Compound, Symmetry, Functional, Result
ZnCd3Te4, P-43m, DFT-LDA, conventional cell volume (8 atoms) 255.1 Å³
tetragonal NiCu, P4/nmm, EAM (force field), conventional cell volume 45.49 Å³; number of atoms in the cell 4; volume per atom 11.37 Å³